We ran r²SCAN with HSE06 band edges on the WGe2/ZnO(0001) interface (remark: this method failed its lab check) and found that its electron barrier height is 0.03 eV and its hole barrier height is 2.46 eV.
When monolayer MoS2 on Ni(100) is calculated with r²SCAN+rVV10 with HSE06 band edges (remark: this method failed a lab check: a barrier's change between two contacts, against spectra), the electron barrier height is 0.806 eV and the hole barrier height is 1.271 eV.
We ran r²SCAN+rVV10 with HSE06 band edges on Im-3m Ta(111) on R-3c AlF3(0001), fit 4 (remark: this method failed a lab check: a barrier's change between two metals on one substrate) and found that its electron barrier height is 3.31 eV and its hole barrier height is 7.44 eV.
We ran r²SCAN with HSE06 band edges on the PtSn/AlGaAs2(001) interface (remark: this method failed its lab check) and found that its electron barrier height is 1.00 eV and its hole barrier height is 0.74 eV.
When Ti3Pt5 on Si(110) is calculated with r²SCAN with HSE06 band edges (remark: this method failed its lab check), the electron barrier height is 0.62 eV and the hole barrier height is 0.50 eV.
We ran r²SCAN+rVV10 with HSE06 band edges on TaN(10-10) [P-62m] on a Ba5Nb4O15(0001) [P-3m1] substrate (remark: this method failed a lab check: a barrier's change between two metals on one substrate) and found that its electron barrier height is 0.234 eV and its hole barrier height is 3.87 eV.
When Fm-3m ThP(100) on P42/nmc HfO2(001) is calculated with r²SCAN+rVV10 with HSE06 band edges (remark: this method failed a lab check: a barrier's change between two metals on one substrate), the electron barrier height is 1.35 eV and the hole barrier height is 4.95 eV.
When MoP(10-11) [P-6m2] on an AlGaN2(010) [Pmc2_1] [wurtzite (10-10)] substrate, coincidence cell 2 is calculated with r²SCAN+rVV10 with HSE06 band edges (remark: this method failed a lab check: a barrier's change between two metals on one substrate), the electron barrier height is 2.06 eV and the hole barrier height is 2.32 eV.
When Bi_Si substitutional impurity at the CoSi2(111)∥Si(111) interface, type-B orientation (impurity sheet density 1.95×10¹⁴ cm⁻²) is calculated with HSE06 (remark: an idealized interface; the same calculation in r2SCAN failed its lab check), the n-type Schottky barrier height is 0.37 eV and the barrier height for hole injection from the contact is 0.79 eV.
When H interstitial at the ScSi(010)/Si(001) interface (impurity sheet density 1.69×10¹⁴ cm⁻²) is calculated with HSE06 (remark: the Fermi level reaches a band edge; an idealized interface; the same calculation in r2SCAN failed its lab check), the n-type Schottky barrier height is -0.01 eV and the barrier height for hole injection from the contact is 1.16 eV.
We ran r²SCAN with HSE06 band edges on the Nb6C5/6H-SiC(000-1) interface (remark: this method failed its lab check) and found that its electron barrier height is 0.37 eV and its hole barrier height is 2.54 eV.
When the Mo3P/F-terminated diamond(001) interface is calculated with r²SCAN with HSE06 band edges (remark: this method failed its lab check), the electron barrier height is 1.24 eV and the hole barrier height is 4.06 eV.